Computed values

Calculations on Ta2CTeSe in P3m1, no. 156 with r2SCAN+rVV10 yield a K0 of 69 GPa.
With r2SCAN+rVV10, we obtain for InScBa2Te5 in Cmc2_1, no. 36 a K0 of 34 GPa.